Simulation summary

Within r²SCAN, bulk Cu9In4 is found to have a ΔV/V on formation from the elements of -9.65 %, an enthalpy of formation of -28.5 kJ/mol, an energy relative to competing phases of 18.6 kJ/mol, a tensile modulus of 141.500 GPa, a bulk modulus (K) of 120.4 GPa and a rigidity modulus of 54.2 GPa.
Within r2SCAN, harmonic, at constant volume, Ga2GeO5 in Pnnm is found to have a constant-volume heat capacity at 298 K (r2SCAN, harmonic approximation) of 143.2 J/(mol K).
Within r²SCAN, CaScSn in P4/nmm is found to have an energy above the ground-state hull of 12 meV/atom, a cohesive energy Ec of 3.83 eV per atom, a N(EF) of 0.16 per eV per atom, an unenhanced Sommerfeld coefficient γ of 1.14 mJ/(mol K²), a mass per unit volume of 3.94 g/cm3 and a formation energy per atom including spin-orbit coupling of -0.708 eV per atom.
Rh2Sn4Sr3 in C2/m was studied in r²SCAN, where its energy above the ground-state hull equals 39 meV/atom, its cohesive energy Ec equals 3.95 eV per atom, its N(EF) equals 0.56 per eV per atom, its unenhanced Sommerfeld coefficient γ equals 11.88 mJ/(mol K²), its mass per unit volume equals 6.37 g/cm3 and its formation energy per atom including spin-orbit coupling equals -0.692 eV per atom.